Computed values

1. Cs$_{2}$Hg$_{3}$I$_{8}$·H$_{2}$O (space group Cm): r2SCAN+rVV10 unit cell volume (32 atoms) 1168 Å³
2. Ir3Ni (space group P4/mmm): r2SCAN+rVV10 unit cell volume (4 atoms) 52.73 Å³, volume per atom 13.18 Å³
3. Li$_{11}$RhMo$_{6}$O$_{24}$ (space group P1): HSE06 unit cell volume (Z = 1) 580.0 Å³
4. Rb$_{4}$Y$_{3}$PuSe$_{8}$ (space group R-3m): r2SCAN+rVV10 unit cell volume (hexagonal axes) 1467 Å³, number of atoms in the cell 48
5. Bi2InTe3 (space group R-3m): r2SCAN+rVV10 unit cell volume (hexagonal axes, Z = 6) 1299 Å³
6. Cs$_{2}$TaBr$_{6}$ (space group Fm-3m): PET-MAD-S 1.6 (machine-learned potential) unit cell volume 1256 Å³, number of atoms in the cell 36
7. zincblende ZnSe: CHGNet 0.3.0 (machine-learned potential) unit cell volume 189.4 Å³, number of atoms in the cell 8
8. KHC$_{4}$O$_{4}$Cl$_{2}$ (space group P1): r²SCAN unit cell volume 351.6 Å³, number of formula units Z 2
9. Zr$_{6}$ZnAg (space group Pm-3): r²SCAN unit cell volume 167.9 Å³, number of formula units Z 1
10. Ti$_{6}$NiAl$_{2}$ (space group P-62m): r²SCAN unit cell volume 145.3 Å³, number of formula units Z 1
11. Ga$_{2}$AlSbAs$_{2}$ (space group I-4m2): GGA-PBEsol unit cell volume 295.0 Å³, number of atoms in the cell 12
12. ScSnSbTe4 (space group F222): GGA-PBEsol unit cell volume 876.3 Å³, number of atoms in the cell 28